First-principles data

1. rhombohedral Hf₂Ta₅Co₆ in R3̄m, No. 166: r2SCAN meta-GGA electrons per atom (filled shells, Hf 5d) 3.2, band centre from the Fermi level (filled shells, Hf 5d) -2.22 eV, electrons per atom (filled shells, Ta 5d) 4.1, band centre from the Fermi level (filled shells, Ta 5d) -2.43 eV, electrons per atom (filled shells, Co 3d) 7.8, band centre from the Fermi level (filled shells, Co 3d) -2.27 eV
2. GdYCu2O2Te2 in P4mm: r2SCAN meta-GGA electrons per atom (filled shells, Cu 3d) 9.8, band centre from the valence band top (filled shells, Cu 3d) -2.52 eV, electrons per atom (filled shells, O 2p) 4.9, band centre from the valence band top (filled shells, O 2p) -4.61 eV, electrons per atom (filled shells, Te 5s) 1.7, band centre from the valence band top (filled shells, Te 5s) -11.91 eV
3. TiPt4Zn2Ga in P4/mmm: r2SCAN meta-GGA electrons per atom (filled shells, Ga 4s) 1.2, band centre from the Fermi level (filled shells, Ga 4s) -7.99 eV, electrons per atom (filled shells, Ga 4p) 2.6, band centre from the Fermi level (filled shells, Ga 4p) -4.92 eV
4. orthorhombic Ta₅Ga₂Sb in Fmmm, No. 69: r2SCAN meta-GGA electrons per atom (filled shells, Sb 5s) 1.4, band centre from the Fermi level (filled shells, Sb 5s) -11.12 eV, electrons per atom (filled shells, Sb 5p) 3.4, band centre from the Fermi level (filled shells, Sb 5p) -4.71 eV
5. orthorhombic KCeTeBr₂ in Cmcm, No. 63: r²SCAN+rVV10 electrons per atom (filled shells, K 3p) 6.0, band centre from the valence band top (filled shells, K 3p) -13.55 eV, electrons per atom (filled shells, Ce 5d) 1.7, electrons per atom (filled shells, Ce 4f) 1.2, band centre from the valence band top (filled shells, Ce 4f) -0.19 eV, electrons per atom (filled shells, Te 5s) 1.7
6. tetragonal Hf₅Fe₄In in P4/mmm, No. 123: r2SCAN meta-GGA electrons per atom (filled shells, In 5p) 2.4, band centre from the Fermi level (filled shells, In 5p) -3.19 eV
7. Ca2GeN in Cmcm: r2SCAN meta-GGA electrons per atom (filled shells, Ge 4s) 1.7, band centre from the Fermi level (filled shells, Ge 4s) -8.12 eV, electrons per atom (filled shells, Ge 4p) 3.0, band centre from the Fermi level (filled shells, Ge 4p) -2.17 eV, electrons per atom (filled shells, N 2p) 4.8, band centre from the Fermi level (filled shells, N 2p) -1.30 eV
8. orthorhombic BaAgGe₂ in Cmcm, No. 63: r2SCAN meta-GGA electrons per atom (filled shells, Ba 5p) 6.0, band centre from the Fermi level (filled shells, Ba 5p) -14.02 eV, electrons per atom (filled shells, Ag 4d) 9.8, band centre from the Fermi level (filled shells, Ag 4d) -5.40 eV, electrons per atom (filled shells, Ge 4s) 1.6, band centre from the Fermi level (filled shells, Ge 4s) -8.47 eV